First-principles data

Task: estimate the r²SCAN result for trigonal Y3Bi2Se (yttrium bismuth selenide) (P-3m1).
Answer: unit-cell volume (Z = 1) 173.6 Å³

Task: estimate the HISS result for tetragonal NiTaO4 (nickel tantalum oxide) (I-4m2) (remark: doubtful: a missing or small moment may come from starting with too little spin, or none).
Answer: unit-cell volume 134.6 Å³ and number of atoms in the cell 12

Q: What does PET-OMAD-S (machine-learned potential) give for cubic InAlP2 (indium aluminum phosphide) (F-43m)?
A: The cell volume is 1461 Å³ and the number of atoms in the cell is 64.

Task: estimate the r²SCAN result for monoclinic Ba2Mg3Pd2 intermetallic (C2/m).
Answer: cell volume (Z = 2) 383.3 Å³

Q: What does rVV10 give for monoclinic Pd2SeS3 (P21)?
A: The unit cell volume is 245.2 Å³ and the number of formula units Z is 2.

Task: estimate the r²SCAN result for tetragonal Nb4NiGa intermetallic (P4/mcc).
Answer: conventional cell volume 196.2 Å³ and number of formula units Z 2

Task: estimate the optB88-vdW result for TiNb6Ga (Amm2).
Answer: cell volume 283.7 Å³, number of atoms in the cell 16 and volume per atom 17.73 Å³

Q: What does PET-OMat-S (machine-learned potential) give for orthorhombic MnFeCo2Ni4 intermetallic (Pmm2)?
A: The unit cell volume is 88.95 Å³, the number of atoms in the cell is 8 and the volume per atom is 11.12 Å³.